DFT results

- CuCaGe [P-6m2, hexagonal]: r2SCAN total magnetic moment per atom 0.0 Bohr magnetons per atom
- elpasolite InNaK2F6: HSE06 total magnetic moment per atom 0.0 Bohr magnetons per atom
- Ag2SrGe2 [I4/mmm, tetragonal]: r2SCAN total magnetic moment per atom 0.0 Bohr magnetons per atom
- Zn2InBO3Br2 [R32, rhombohedral]: r2SCAN total magnetic moment per atom 0.0 Bohr magnetons per atom
- L12 scandium trialuminide [Pm-3m, cubic]: PBE total magnetic moment per atom 0.0 Bohr magnetons per atom
- BaAl2Se4 [P4/nbm]: r2SCAN+rVV10 total magnetic moment per atom 0.0 Bohr magnetons per atom
- LaCa7 [Im-3m, cubic]: r2SCAN total magnetic moment per atom 0.0 Bohr magnetons per atom
- AgNaTe6 [R-3m, rhombohedral]: r2SCAN+rVV10 total magnetic moment per atom 0.0 Bohr magnetons per atom
- TcNiCl6 [R-3, rhombohedral]: r2SCAN+rVV10 total magnetic moment per atom 0.1 Bohr magnetons per atom
- OsNi2Re2 [Ama2, orthorhombic]: r2SCAN total magnetic moment per atom 0.0 Bohr magnetons per atom
- Ga6Ag2Pd [P-3m1, trigonal]: r2SCAN total magnetic moment per atom 0.0 Bohr magnetons per atom
- Fe2O3 [R-3c], (0001) surface, 6.6 Å film: PBE total magnetic moment per atom 0.9 Bohr magnetons per atom